Calculated properties

With r2SCAN+U, we obtain for Na3Co(AsO4)(CO3) (space group P21) an energy above hull of 0.0 meV/atom and a density of 3.45 g/cm³.

With DFT-r2SCAN, we obtain for W<sub>2</sub>B (space group I4/mcm) a density of states within about 0.4 eV of the Fermi level of 0.501 states/eV per atom.

Calculations on interstitial Hf diffusion in wurtzite AlN (q=+2) with RPA+ on r2SCAN's orbitals (remark: this method missed its lab check) yield a migration barrier (within the (0 0 1) plane) of 2.28 eV.

With DFT-HSE06, we obtain for Li2ScOsO6 (space group P21/c) a calculated least direct gap of 0.84 eV.

Calculations on monoclinic CoSb<sub>2</sub> with DFT-r2SCAN (remark: metallic, and in good metals electrons carry most of the heat) yield a bulk over shear modulus of 1.48, a longitudinal sound speed of 4.94 km/s, a transverse sound speed of 2.95 km/s, a mean sound speed of 3.26 km/s, a Debye temperature of 357 K and a minimum lattice thermal conductivity of 0.82 W/(m K).

Calculations on Tb3Se4 (space group I-43d) with DFT-r2SCAN yield an interband ε2 (3 eV) of 3.0 and an interband ε2 (5 eV) of 11.

Calculations on p-type transport in ordered Mg<sub>0.5</sub>Cd<sub>0.5</sub>S (space group R3m) with r2SCAN+SOC yield a highest power factor over relaxation time (300 K) of 14 ×10¹⁰ W/(m K² s), a highest power factor over relaxation time (600 K) of 32 ×10¹⁰ W/(m K² s) and a highest power factor over relaxation time (900 K) of 54 ×10¹⁰ W/(m K² s).

Calculations on spinel CdAl<sub>2</sub>S<sub>4</sub> with DFT-HSE06 yield a calculated least direct gap of 3.54 eV and a calculated band gap with spin-orbit coupling of 3.49 eV. In the lab, CdAl2S4 (tetragonal, I-4) shows a band gap of 4.2 eV (approximate).

With r2SCAN+rVV10 with dielectric-dependent hybrid r2SCAN band edges, we obtain for an AlSb(100)/CuAlTe<sub>2</sub>(001) junction, coincidence cell 4 (remark: not checked against measurements) a valence offset (film less substrate) of -0.11 eV and a conduction offset (film less substrate) of -0.67 eV.

Calculations on SrVF6 (space group P-1) with r2SCAN+U yield a mean spins with what they induce (V) of 1 μB.

With r2SCAN+rVV10, we obtain for a (110)-oriented surface of Te<sub>2</sub>SeO<sub>7</sub> (space group Pmn2<sub>1</sub>) (outermost layer O, subsurface O and O, from the bulk band edges) a surface ionization energy of 7.60 eV.

Calculations on UAsTe (space group P4/nmm) with r2SCAN+rVV10 yield an elastic constant (C11) of 127 GPa, an elastic constant (C12) of 54.2 GPa, an elastic constant (C13) of 52.0 GPa, an elastic constant (C33) of 101 GPa, an elastic constant (C44) of 45.4 GPa and an elastic constant (C66) of 65.0 GPa.

With DFT-PBEsol, we obtain for V<sub>2</sub>Re (space group P-3m1) an energy of formation of -0.32 eV per atom.

With DFT-PBEsol, we obtain for Y2C3N6 (space group C2/m) an energy of formation of -0.85 eV per atom.

Calculations on a (10-10)-oriented surface of Sr<sub>4</sub>Zn<sub>3</sub>F<sub>14</sub> (space group P-62m) (outermost layer F, subsurface Sr<sub>2</sub>ZnF<sub>4</sub> and, on the other side, outermost layer F, subsurface SrF) with DFT-r2SCAN yield a mean surface energy of 0.64 J/m², a filled surface states above valence top of 0.42 eV and a mean tensile surface stress averaged over directions of 0.5 N/m.

With r2SCAN+rVV10 with HSE06 band edges, we obtain for Al vacancy in In7AlP8 (space group F-43m) (remark: further charges may be stable) a transition level above valence band (+1/-3) of 1.09 eV and a transition level below conduction band (+1/-3) of 0.60 eV.